Calculated properties

Formula & Symmetry & Method & Remark & Result \\
\hline
tetragonal Bi$_2$Cu$_2$O$_2$TeS & No. 99 & r2SCAN + SOC & The undoped crystal's own electrons and holes change the coefficient by 10 μV/K or more up to 10²⁰ per cm³ at 300 K, up to 10²⁰ at 600 K and up to 10²¹ at 900 K, and the second set's often at heavier doping and lower temperature too. Those values hang on the gap, and on giving electrons and holes the same relaxation time. r2SCAN usually makes a gap too narrow. HSE06 gives these bands a gap of 0.27 eV & intrinsic Seebeck coefficient at room temperature with DOS scattering -116 μV/K; intrinsic Seebeck coefficient at 600 K with DOS scattering -107 μV/K; intrinsic Seebeck coefficient at 900 K with DOS scattering -86 μV/K \\
Cs2Te3 & Cmc21 & HSE06 + SOC & - & intrinsic Seebeck coefficient at 600 K with DOS scattering -909 μV/K; intrinsic Seebeck coefficient at 900 K with DOS scattering -616 μV/K \\
hexagonal molybdenum telluride MoTe$_2$ & No. 187 & r2SCAN + SOC & The undoped crystal's own electrons and holes change the coefficient by 10 μV/K or more up to 10¹⁹ per cm³ at 900 K, and the second set's often at heavier doping and lower temperature too. Those values hang on the gap, and on giving electrons and holes the same relaxation time. r2SCAN usually makes a gap too narrow. HSE06 gives these bands a gap of 1.17 eV & intrinsic Seebeck coefficient at 600 K with DOS scattering -154 μV/K; intrinsic Seebeck coefficient at 900 K with DOS scattering -74 μV/K \\
Cu2P7 & C2/m & r2SCAN + SOC & The undoped crystal's own electrons and holes change the coefficient by 10 μV/K or more up to 10¹⁸ per cm³ at 900 K, and the second set's often at heavier doping and lower temperature too. Those values hang on the gap, and on giving electrons and holes the same relaxation time. r2SCAN usually makes a gap too narrow & intrinsic Seebeck coefficient at 600 K with DOS scattering 466 μV/K; intrinsic Seebeck coefficient at 900 K with DOS scattering 291 μV/K \\
orthorhombic barium indium telluride BaIn$_2$Te$_4$ & No. 66 & HSE06 + SOC & - & intrinsic Seebeck coefficient at 900 K with DOS scattering -748 μV/K \\
arsenopyrite-type RuSbTe & - & r2SCAN + SOC & The undoped crystal's own electrons and holes change the coefficient by 10 μV/K or more up to 10¹⁸ per cm³ at 600 K and up to 10¹⁹ at 900 K, and the second set's often at heavier doping and lower temperature too. Those values hang on the gap, and on giving electrons and holes the same relaxation time. r2SCAN usually makes a gap too narrow. HSE06 gives these bands a gap of 1.05 eV & intrinsic Seebeck coefficient at 600 K with DOS scattering 434 μV/K; intrinsic Seebeck coefficient at 900 K with DOS scattering 273 μV/K \\
hexagonal lithium arsenide Li$_3$As & No. 194 & r2SCAN + SOC & The undoped crystal's own electrons and holes change the coefficient by 10 μV/K or more up to 10¹⁸ per cm³ at 900 K, and the second set's often at heavier doping and lower temperature too. Those values hang on the gap, and on giving electrons and holes the same relaxation time. r2SCAN usually makes a gap too narrow. HSE06 gives these bands a gap of 1.08 eV & intrinsic Seebeck coefficient at 600 K with DOS scattering -688 μV/K; intrinsic Seebeck coefficient at 900 K with DOS scattering -514 μV/K \\
rhombohedral Sb$_2$TeS$_2$ & No. 166 & r2SCAN + SOC & The undoped crystal's own electrons and holes change the coefficient by 10 μV/K or more up to 10¹⁸ per cm³ at 600 K and up to 10¹⁹ at 900 K, and the second set's often at heavier doping and lower temperature too. Those values, of which some even have their sign reversed, hang on the gap, and on giving electrons and holes the same relaxation time. r2SCAN usually makes a gap too narrow. HSE06 gives these bands a gap of 1.08 eV & intrinsic Seebeck coefficient at 600 K with DOS scattering -576 μV/K; intrinsic Seebeck coefficient at 900 K with DOS scattering -381 μV/K \\
monoclinic copper platinum sulfide CuPt$_2$S$_4$ & No. 10 & r2SCAN + SOC & The undoped crystal's own electrons and holes change the coefficient by 10 μV/K or more up to 10¹⁹ per cm³ at 600 K and up to 10²⁰ at 900 K, and the second set's often at heavier doping and lower temperature too. Those values, of which some even have their sign reversed, hang on the gap, and on giving electrons and holes the same relaxation time. r2SCAN usually makes a gap too narrow. HSE06 gives these bands a gap of 0.98 eV & intrinsic Seebeck coefficient at room temperature with DOS scattering -452 μV/K; intrinsic Seebeck coefficient at 600 K with DOS scattering -185 μV/K; intrinsic Seebeck coefficient at 900 K with DOS scattering -113 μV/K \\
monoclinic copper cadmium aluminum telluride CuCdAlTe$_3$ & No. 8 & HSE06 + SOC & - & intrinsic Seebeck coefficient at 900 K with DOS scattering -668 μV/K \\
AgHg2BSe4 & I-4 & HSE06 + SOC & - & intrinsic Seebeck coefficient at room temperature with DOS scattering -972 μV/K; intrinsic Seebeck coefficient at 600 K with DOS scattering -503 μV/K; intrinsic Seebeck coefficient at 900 K with DOS scattering -321 μV/K \\
GaAl2Te3 & C2/m & r2SCAN + SOC & - & intrinsic Seebeck coefficient at 900 K with DOS scattering 61 μV/K \\
rhombohedral AgBiSe2 & R-3m & r2SCAN + SOC & The undoped crystal's own electrons and holes change the coefficient by 10 μV/K or more up to 10¹⁸ per cm³ at 300 K, up to 10¹⁹ at 600 K and up to 10²⁰ at 900 K, and the second set's often at heavier doping and lower temperature too. Those values hang on the gap, and on giving electrons and holes the same relaxation time. r2SCAN usually makes a gap too narrow. HSE06 gives these bands a gap of 0.38 eV & intrinsic Seebeck coefficient at room temperature with DOS scattering -310 μV/K; intrinsic Seebeck coefficient at 600 K with DOS scattering -152 μV/K; intrinsic Seebeck coefficient at 900 K with DOS scattering -84 μV/K \\
triclinic AsTeSe$_2$ & No. 1 & HSE06 + SOC & - & intrinsic Seebeck coefficient at 900 K with DOS scattering -43 μV/K \\
tetragonal barium gold sulfide BaAu$_2$S$_2$ & No. 141 & r2SCAN + SOC & - & intrinsic Seebeck coefficient at 900 K with DOS scattering -865 μV/K \\
monoclinic TeSe$_4$ & No. 9 & HSE06 + SOC & - & intrinsic Seebeck coefficient at 600 K with DOS scattering 628 μV/K; intrinsic Seebeck coefficient at 900 K with DOS scattering 461 μV/K \\